Simulation summary

Within r2SCAN+rVV10, In3Cd2Li3 (space group Immm, orthorhombic) is found to have a density of 6.09 g/cm3, a decomposition energy (negative if stable) of 42 meV per atom, a cohesion energy of 2.18 eV/atom and a total density of states (TDOS) at E_F of 0.31 per eV per atom. Within r²SCAN, the IrBO3 (11-21) surface (space group P6_3/m, hexagonal) is found to have a surface energy σ of 1.20 J/m2. Within r2SCAN+rVV10 shifted to the HSE06 gap, PaCaK2Se4 (space group P2/m, monoclinic) is found to have a calculated absorption edge offset above E_g of 0.26 eV, a lowest photon energy with direct absorption coefficient α_dir ≥ 10 μm⁻¹ of 4.46 eV, an optical absorption coefficient for vertical transitions at a wavelength of 589 nm of 0.00 per μm and a theoretical maximum power conversion efficiency of a 0.5 μm thick solar cell from direct absorption of 8.9 %. Within HSEsol, ZnBa2TeO6 (space group Fm-3m, cubic) is found to have a calculated min. direct gap of 2.93 eV, a density of 7.15 g/cm3 and a decomposition energy (negative if stable) of -51 meV per atom. Zn8IrMg3 (space group R3m, rhombohedral) was studied in r²SCAN, where its N(E_F) including spin-orbit coupling equals 0.23 per eV per atom and its E_coh with spin-orbit coupling equals 2.12 eV/atom. A N-on-Bi substitution in BiGaPt2Zr2 (space group I-42d, tetragonal) was studied in r2SCAN with HSE06 band edges, where its unpaired electron count at charge 0 equals 0.00, its unpaired electron count at charge -1 equals 1, its unpaired electron count at charge -2 equals 0.00 and its unpaired electron count at charge -3 equals 1. HgPtCs2 (space group P-3m1, trigonal) was studied in r²SCAN, where its position of the reflectivity dip equals 500 nm and its dip reflectance equals 24 %. Within r2SCAN+rVV10, C4H5N5O4 (space group Pc, monoclinic) is found to have a number of 2p electrons per carbon atom in filled states of 2.4, a VBM-referenced center of mass of the occupied C 2p partial DOS of -5.40 eV, a number of 1s electrons per hydrogen atom in filled states of 0.6, a VBM-referenced center of mass of the occupied H 1s partial DOS of -5.88 eV, a number of 2p electrons per oxygen atom in filled states of 4.4 and a VBM-referenced center of mass of the occupied O 2p partial DOS of -3.89 eV. Within HSE06 with spin-orbit coupling where it matters, at 300 K, CuYBaTe3 (space group Cmcm, orthorhombic) is found to have a hole density-of-states effective mass (HSE06) of 0.37 mₑ and an electron density-of-states effective mass (HSE06) of 0.51 mₑ. RuCaN3 (space group Cmcm, orthorhombic) was studied in PBEsol+DMFT, where its largest lasting magnetic moment of any d shell in the paramagnetic regime equals 0.095 μ_B, its highest instantaneous on-site magnetic moment of the d electrons equals 1.573 μ_B and its QP mass enhancement equals 1.078. Within r²SCAN, rock-salt BaO (space group Fm-3m) is found to have a r2SCAN work of adhesion to Ag(001) of 0.38 J/m2. CoNiGe (space group P63/mmc) was studied in r2SCAN with spin–orbit coupling, where its orbital moment of Co for c-axis magnetisation equals 0.060 μ_B and its orbital magnetic moment of cobalt with spins along the a axis equals 0.060 μ_B. Within r²SCAN, RuAlO3 (space group P2/c, monoclinic) is found to have a cell volume per atom of 9.5 Å³/atom. Al8Ag3Ca3 (space group Immm, orthorhombic) was studied in r²SCAN, where its reflectivity at 450 nm equals 61 %, its reflectivity at 550 nm equals 60 %, its reflectivity at 633 nm equals 60 % and its reflectivity at 650 nm equals 60 %. InMnTa2 (space group P4/mmm, tetragonal) was studied in r²SCAN, where its longitudinal wave speed c_L in a polycrystal equals 4.565 km/s, its transverse sound velocity v_t of the polycrystalline aggregate equals 2.417 km/s and its Debye temperature from elastic constants equals 313.0 K. Cu5Pd6Mn (space group Cmmm, orthorhombic) was studied in r²SCAN, where its elastic stiffness C11 equals 276 GPa, its elastic stiffness C12 equals 70.9 GPa, its elastic stiffness C13 equals 155 GPa, its elastic stiffness C22 equals 275 GPa, its elastic stiffness C23 equals 156 GPa and its elastic stiffness C33 equals 190 GPa.